| compound | symmetry | functional | largest long-lived d-shell local moment in the paramagnetic state [μ_B] | highest instantaneous on-site magnetic moment of the d electrons [μ_B] |
|---|---|---|---|---|
| Cr2TeO6 | P4_2/mnm, tetragonal | PBEsol+DMFT | 2.929 | 3.071 |